crystal, space group, case, functional, result
La5Au2Bi, "I4/mcm, tetragonal", -, r2SCAN, spin contribution to the total magnetic moment with SOC 1.10 μB per formula unit
BiCu6O8, "Fm-3m, cubic", -, r2SCAN, rms atomic displacement of bismuth per Cartesian direction at 0 K 0.028 Å; rms atomic displacement of copper per Cartesian direction at 0 K 0.040 Å; rms atomic displacement of oxygen per Cartesian direction at 0 K 0.054 Å
AsP, "P21/m, monoclinic", "2D sheet, layer count 4", r2SCAN+D4, cleavage energy 0.25 J/m2
ScV3B8, P6/mmm, (0001) surface, r2SCAN, γ_surf 3.40 J/m2
CsInBr3, "P-1, triclinic", -, r2SCAN+rVV10, magnitude of e²qQ/h at the In site 263 MHz; maximum indium nuclear quadrupole resonance (NQR) frequency 42.7 MHz
InSn3Cl7, C2/m, -, r2SCAN+rVV10, electron effective mass 0.96 m₀
VRu2Zn, P4/mmm, -, r2SCAN, unit cell dimension a 2.992 Å; c lattice constant 5.969 Å; theoretical density 9.893 g/cm^3; mean distance to the closest neighbouring atom 2.576 Å; average distance from V to its 8 nearest neighbors 2.562 Å
cubic La2Hf2O7 (110) covered by hexagonal Y5Si3 (10-10), -, -, r2SCAN+rVV10, closest atomic contact across the interface 2.13 Å; interface dipole potential 0.69 eV
Mg14ZnSn, "Amm2, orthorhombic", -, r2SCAN, lightness in the CIE L*a*b* color space 95; a* value 0.00; CIELAB b* 0.00; C*_ab 0.00
MoRu6Ga5, "Immm, orthorhombic", -, r2SCAN, volume-normalised absorption cross-section of a small spherical particle in water over 400–700 nm 9.4 μm²/μm³; volume-normalised absorption cross-section of a small spherical particle in water over 700–1350 nm 5.0 μm²/μm³
C4H3BF2LiNO4, "Pnma, orthorhombic", -, r2SCAN+rVV10, band gap pressure coefficient -17.7 meV/GPa; calculated ∂E_g/∂(ln V) 0.29 eV; calculated a_V (lowest direct gap) 0.50 eV; bulk modulus under hydrostatic loading 16.4 GPa
ZrFe6P4(0001) slab, "P-6m2, hexagonal", "outermost layer ZrFe3P, subsurface Fe3P3", r2SCAN, electron work function 4.28 eV